Calculated properties

r2SCAN+U run on chromium phosphate (space group Cmmm, no. 65), temperature: 300, grain: 20 finished: four-phonon contribution to the total scattering rate of heat-carrying phonons at 300 K (BTE, r2SCAN+U) = 4.5 %, phonon mean free path at 50% cumulative lattice thermal conductivity at 300 K (BTE, r2SCAN+U) = 62.8 nm